Simulation summary

Calculations on Sr₂PtSbO₆ (C2/m) with r2SCAN meta-GGA yield a mean atoms-in-molecules (AIM) charge on Sr of 1.63 e, a mean atoms-in-molecules (AIM) charge on Pt of 1.14 e, a mean atoms-in-molecules (AIM) charge on Sb of 2.99 e and a mean atoms-in-molecules (AIM) charge on O of -1.23 e. With r²SCAN+rVV10, we obtain for K₅Cr₂S₆ (Cc) a mean atoms-in-molecules (AIM) charge on K of 0.82 e, a mean atoms-in-molecules (AIM) charge on Cr of 1.32 e and a mean atoms-in-molecules (AIM) charge on S of -1.13 e.